According to r2SCAN, PuLi8S6 (space group #148) has a field gradient Vzz (S) of 1.35 ×10²¹ V/m², a field gradient's asymmetry (S) of 0.84, a quadrupole coupling size (S) of 2.26 MHz and a highest NQR line (S) of 1.26 MHz.
At the HSE06 with spin–orbit coupling level, electrons in LiSbF4 (space group P213) shows a Seebeck coefficient at 600 K (doping 1e+18 per cm³) of -802 μV/K, a Seebeck coefficient at 600 K (doping 1e+19 per cm³) of -604 μV/K, a Seebeck coefficient at 600 K (doping 1e+20 per cm³) of -405 μV/K and a Seebeck coefficient at 600 K (doping 1e+21 per cm³) of -204 μV/K.
At the r2SCAN level, Ga2Pd4Ca3 (space group #12) shows a shear modulus of 24.3 GPa, a Young's modulus of 65.5 GPa, a Poisson ratio of 0.35, a density of 6.02 g/cm³, a hydrostatic bulk modulus of 68.4 GPa and a universal anisotropy index of 0.69.
According to r2SCAN+U, AlFeCuO4 (space group #4) has an electrons per atom (filled shells, O 2p) of 5.2 and a band centre from the valence band top (filled shells, O 2p) of -3.37 eV.
According to r2SCAN, a neutral Pd monovacancy (V_Pd) in PdSe (space group #84) (Wyckoff position 2e at (0, 0, 0.25), Pd-rich limit) has a unrelaxed formation energy of 2.06 eV and a change of net moment of 0.0 μB.
According to r2SCAN+U, KVCO7P (space group #4) has a volume of 13.1 Å³/atom.
At the WC level, AgNiZr4 (101) (space group #124) (8.2 Å thick) (remark: doubtful: it includes the strain energy of another functional's geometry) shows a surface energy of 1.88 J/m2.
According to r2SCAN, ordered Ba0.125Sr0.875 (space group #225) has a volume of 58.6 Å³/atom.
According to PBEsol, BeRb4As2 (space group #166) has a lowest optical phonon at the zone centre (negative if imaginary) of 34.18 cm⁻¹.
According to r2SCAN, LaNiIn (space group C2/m) has a resistivity times mean free path along worst axis of 27.9 ×10⁻¹⁶ Ω m².
According to r2SCAN+rVV10, against HSE06's band edges, a Te dopant on an I site (Te_I) in HfIn2I6 (space group #14) has a dopant acceptor level above the valence-band top of 0.78 eV and a defect's deepest level, from the nearer band edge of 0.78 eV.
According to r2SCAN+D4, Pt5SbTe2 (space group I4/mmm) has a net magnetic moment of 0.00 μB/atom.